DFT (r2SCAN) gives HgZn2BeTe4 [P-42m] a net moment of 0.00 μB per atom.
r2SCAN+rVV10 predicts that AuBa6N2 [C2/m, no. 12] has a layer spacing in the crystal of 7.44 Å and a shortest contact between layers of 4.78 Å.
r2SCAN+rVV10 gives C10H10N4OS [P-1, no. 2] a quadrupole coupling size (S) of 37.6 MHz and a highest NQR line (S) of 19.5 MHz.
hybrid DFT (HSE06) predicts that CsAuHgTeSe [Pmma] (2 + 2 superlattice) has an energy of formation of -0.61 eV per atom.
DFT (r2SCAN) gives the Nb8La3O24(100) surface [C2/m, no. 12] (top layer half a layer of O, then Nb2O2) a work function of 3.51 eV.
DFT (r2SCAN) predicts that Cu2Ni [Pnma, no. 62] has a width of hyperbolic range of 0.00 eV and a mean interband ε2 from 800 to 2500 nm of 53.
DFT (r2SCAN) predicts that Na2Mg(SeO4)2·2H2O [P-1, no. 2] has a mean Bader basin volume (Na) of 8.7 Å³, a mean Bader basin volume (Mg) of 4.7 Å³, a mean Bader basin volume (H) of 1.5 Å³, a mean Bader basin volume (Se) of 8.2 Å³ and a mean Bader basin volume (O) of 16.1 Å³.
MACE-MPA-0 (machine-learned potential) predicts that AlCr3 [Pm-3n, no. 223] (at the lattice parameters of Cr3Si) has a lowest optical phonon at the zone centre (negative if imaginary) of 193.0 cm⁻¹.
DFT-PBEsol gives ZnZr2WO8 [I-42m] a density of 7.22 g/cm³ and an energy above competing phases of 140 meV/atom.
DFT (r2SCAN) gives GaZn15 [P-6m2, no. 187] a superconducting gap of 0.27 meV, a gap spread of 62 %, a London penetration depth of 32 nm, a coherence length of 620 nm, a Sommerfeld coefficient with phonon enhancement of 12 mJ/(K² mol of formula units) and a states of both spins at Fermi level of 0.20 per eV per atom.
DFT (r2SCAN) predicts that Pb3Mg4Na4 [Pmmm, no. 47] has a density of 4.41 g/cm³, an energy above competing phases of 76 meV/atom, a cohesive energy of 1.94 eV/atom and a states at Fermi level of 0.19 per eV per atom.
DFT (r2SCAN) predicts that a neutral Si vacancy (V_Si) in Sc2BaSi3O10 [P2_1/m, no. 11] (silicon-rich environment, lattice site 4f at (x, y, z) = (0.3, 0.55, 0.71)) has a defect formation energy of 12.69 eV.
DFT (r2SCAN) gives FeMn3Sc2 [Cmcm, no. 63] a shear modulus of 59.9 GPa, a Young's modulus of 142 GPa, a Poisson ratio of 0.19, a density of 5.38 g/cm³, a hydrostatic bulk modulus of 76.1 GPa and a universal anisotropy index of 0.09.
DFT (r2SCAN) gives NaLi2TcO4 [I-42m] a distance to the next valence band of its spin of 0.00 eV.
DFT (r2SCAN) gives GaPd6As [P4/mmm, no. 123] a unscreened plasma energy of free electrons of 2.22 eV, a least unscreened plasma energy over polarisations of 2.00 eV, a plasmonic quality −ε1/ε2 at 633 nm of 0.08, a sunlight absorbed by an opaque piece of 36 %, a daylight through a 10 nm film of 12 % and a width of hyperbolic range of 0.00 eV.
rev-vdW-DF2 gives an ultrathin sheet of SnVS2Se2 [Pm, no. 6] (1 monolayer) a net moment of 0.12 μB per atom.
r2SCAN+rVV10 gives Pm-3m TiTc(110) on F-43m GaSb(110) (remark: this method failed a lab check: work of separation) a work of separation of 2.64 J/m².
r2SCAN+rVV10 gives AuLaBaTeSe2 [Cmcm, no. 63] a field gradient Vzz (Ba) of -4.03 ×10²¹ V/m², a field gradient's asymmetry (Ba) of 0.20, a quadrupole coupling size (Ba) of 23.0 MHz, a highest NQR line (Ba) of 11.6 MHz, a field gradient Vzz (La) of 3.68 ×10²¹ V/m² and a field gradient's asymmetry (La) of 0.59.
DFT (r2SCAN) predicts that Al3PtHf2 [R-3m, no. 166] has a bulk modulus of 155 GPa.
r2SCAN+rVV10 predicts that PtTe [R-3m, no. 166] has a bulk modulus of 53 GPa.
r2SCAN+rVV10 predicts that C7H6OS [P-1, no. 2] has an energy above hull of 191 meV/atom, a cohesive energy of 5.04 eV/atom and a density of 1.56 g/cm³.
an estimate of Ce³⁺'s light (r2SCAN+U ΔSCF and a learned potential's force constants, scaled to measurement) gives LuKO2 [R-3m, no. 166] an estimated energy of Ce³⁺'s 5d-4f emission of 2.01 eV.
DFT (r2SCAN) predicts that CuBi3S5 [C2/m, no. 12] has a computed band gap of 0.29 eV.
DFT-PBEsol predicts that Cd4Mg2SeS3Te2 [P1, no. 1] has a shear modulus (Hill average) of 15.42 GPa, a Young's modulus (Hill average) of 41.96 GPa, a highest zone-centre vibration of the computed cell of 336.7 cm⁻¹, an energy of mixing from MgCd2S2Te and MgCd2Se2Te in the Imm2 structure of 1.320 meV/atom, a Poisson's ratio (Hill average) of 0.361 and a longitudinal speed of sound in a polycrystal of 3.898 km/s.
r2SCAN+U predicts that SnCrO2 [R-3m, no. 166] has an interband ε2 (0.5 eV) of 6.5, an interband ε2 (0.75 eV) of 1.8, an interband ε2 (1 eV) of 0.84, an interband ε2 (1.25 eV) of 0.67, an interband ε2 (1.5 eV) of 0.60 and an interband ε2 (2 eV) of 1.3.
DFT (r2SCAN) gives La2Pt5Al3 [Ibam] a field gradient Vzz (La) of 4.51 ×10²¹ V/m², a field gradient's asymmetry (La) of 0.64, a quadrupole coupling size (La) of 22.5 MHz and a highest NQR line (La) of 4.61 MHz.
r2SCAN with HSE06's shift predicts that amorphous Ta44Ti30Si21La5 oxide (remark: a learned potential made the glass) has a computed Tauc gap of 4.465 eV and a refractive index at 633 nm of 2.052.
hybrid DFT (HSE06) gives a C–F defect pair (C_N–F_N) in wurtzite GaN [P6_3mc, no. 186] a binding energy (positive if they attract) (Fermi level at mid-gap) of 1.03 eV, a binding energy (positive if they attract) (Fermi level at the conduction band's bottom) of 0.33 eV and a binding energy (positive if they attract) (between neutral defects) of 2.41 eV.
DFT (r2SCAN) gives RhRu4Ta5 [P4/mmm, no. 123] a unscreened plasma energy of free electrons of 5.07 eV, a least unscreened plasma energy over polarisations of 4.15 eV, a lowest plasmon of 15.45 eV, a sunlight absorbed by an opaque piece of 40 %, a daylight through a 10 nm film of 17 % and a width of hyperbolic range of 0.00 eV.
hybrid DFT (HSE06) gives the (010) surface of La2GaN3 [C2/c] (ending in 2 La over 2 N, from the bulk band edges) a surface electron affinity of 0.12 eV.
DFT (r2SCAN) gives the tetragonal AlNaH4(101) surface a surface energy of 0.24 J/m².
DFT (r2SCAN) gives Hf2AgTeO8 [Cmmm, no. 65] a rms displacement along one axis at 0 K (Ag) of 0.036 Å, a rms displacement along one axis at 0 K (Hf) of 0.029 Å, a rms displacement along one axis at 0 K (Te) of 0.027 Å and a rms displacement along one axis at 0 K (O) of 0.056 Å.